Simulation summary

When CaF2(111) [Fm-3m]/TiO2(110) [P42/mnm] is calculated with r2SCAN+rVV10, the work of separation is 0.957 J/m², the shortest distance across is 1.94 Å and the interface dipole is -0.566 eV.
We ran r2SCAN+rVV10 on MoTe2(001) [P21/m]/Li2Te(110) [Fm-3m], lattice match 2 (remark: this method failed a lab check: work of separation) and found that its work of separation is 0.267 J/m².
We ran r2SCAN+rVV10 on ZrN(100) [Fm-3m]/MoSi2(110) [I4/mmm], lattice match 3 and found that its work of separation is 2.23 J/m², its shortest distance across is 2.71 Å and its contact potential is -2.01 eV.
We ran r2SCAN+rVV10 on Cu2HgSiSe4(110) [Pmn21]/ZrO2(101) [P42/nmc] and found that its work of separation is 0.366 J/m², its shortest distance across is 1.99 Å and its interface dipole is 0.0346 eV.
We ran r2SCAN+rVV10 on ScAlO3(001) [Pnma]/HfS3(001) [P21/m] and found that its work of separation is 0.42 J/m², its shortest distance across is 2.94 Å and its interface dipole is 0.83 eV.
We ran r2SCAN+rVV10 on P-6m2 WC(10-10) on I4/mcm CuAl2(101), fit 3 and found that its work of separation is 3.52 J/m², its shortest distance across is 1.97 Å and its contact potential is 0.688 eV.
When YMg(110) [Pm-3m]/SiC(110) [F-43m] is calculated with r2SCAN+rVV10 (remark: this method failed a lab check: work of separation), the work of separation is 3.32 J/m².
We ran r2SCAN+rVV10 on C2221 BaNb2O6(010) on Fm-3m BaF2(110) and found that its work of separation is 0.90 J/m², its shortest distance across is 2.11 Å and its interface dipole is 1.73 eV.